Computed values

1. tetragonal Hf3ZnIn2 (P4/mmm): r²SCAN avg. Im ε_inter for λ from 800 to 2500 nm 38
2. tetragonal TiPt8 (I4/mmm): r²SCAN avg. Im ε_inter for λ from 800 to 2500 nm 55
3. tetragonal Fe2TiAl (P4/mmm): r²SCAN avg. Im ε_inter for λ from 800 to 2500 nm 28
4. Zr5MoZn4 (P4/mmm): r²SCAN avg. Im ε_inter for λ from 800 to 2500 nm 36
5. orthorhombic ordered SrSn0.25Si0.75 (Pmm2): r²SCAN avg. Im ε_inter for λ from 800 to 2500 nm 8.2
6. orthorhombic La3Au4Si4 (Immm): r²SCAN avg. Im ε_inter for λ from 800 to 2500 nm 25
7. cubic SrCa3Au (Pm-3m): r²SCAN avg. Im ε_inter for λ from 800 to 2500 nm 26
8. Zr4TiGa3 (Pmm2): r²SCAN avg. Im ε_inter for λ from 800 to 2500 nm 31